NbWRuCo5 (Pmm2, #25) | DFT-PBEsol | unit cell volume 94.68 Å³ | number of atoms in the cell 8
WTeMo2O12 (P4, #75) | RPBE | unit cell volume (Z = 1) 224.4 Å³